DFT results

Ca4GeN4 (space group P-1), (010) surface, ending in Ca over Ca and N; DFT (r2SCAN) (remark: The ionisation energy lies outside the usual range, so it may be wrong); theoretical surface electronic gap: 0.53 eV
(110) Ca$_4$P$_2$Te surface (space group I-42d, no. 122), half a plane of Ca termination above P, Ca, Te, Ca, P, 2 Ca and P; r2SCAN+rVV10; theoretical surface electronic gap: 1.60 eV
(001) Ag$_2$Co$_3$(P$_2$O$_7$)$_2$ surface (space group P-1, no. 2), O termination above Ag; r2SCAN+U; theoretical surface electronic gap: 2.62 eV
(011) yttrium metaborate surface (space group Ibam, no. 72), O termination above O and B; DFT (r2SCAN); theoretical surface electronic gap: 5.08 eV
(001) barium thiocyanate surface (space group C2/c, no. 15), N termination above C; DFT (r2SCAN); theoretical surface electronic gap: 4.16 eV
(110) Zn$_2$Ti$_3$O$_8$ surface (space group P4$_3$32, no. 212), half a plane of Ti$_2$O$_4$ termination above 2 O; DFT (r2SCAN); theoretical surface electronic gap: 2.95 eV
(001) ordered MgTe$_{0.2}$Se$_{0.8}$ surface (space group I-4m2, no. 119), half a plane of Te termination above Mg; r2SCAN+rVV10; theoretical surface electronic gap: 1.37 eV
(0001) Bi$_4$In$_2$S$_9$ surface (space group P-3c1, no. 165), Bi termination above 3 S and In; r2SCAN+rVV10; theoretical surface electronic gap: 0.95 eV
orthorhombic GeS2 (space group Fdd2), (100) surface, ending in half a plane of Ge over S; r2SCAN+rVV10; theoretical surface electronic gap: 1.84 eV